Computed values

vdW-DF3-opt2 run on BaCaGeS4 (P21/m), -3% uniaxial strain along [100] finished: theoretical smallest direct gap = 2.529 eV
r2SCAN+rVV10 run on Cr1 Rb2 S4 V1 (C2/c) finished: mean electron effective mass = 11.00 m_e
HSE06 with spin–orbit coupling run on interface of Si₀.₁₈₇₅Ge₀.₈₁₂₅ with Si on Ge(001) finished: electron barrier from the first layer into the second = -0.761 eV, hole barrier from the first layer into the second = 0.406 eV, theoretical first layer's gap = 0.824 eV, theoretical second layer's gap = 0.469 eV
r2SCAN+rVV10 run on CsCoScSe3 (Cmcm), at 300 K finished: median free path (heat carriers) = 12 nm, median speed (heat carriers) = 1.6 km/s, median lifetime (heat carriers) = 8.1 ps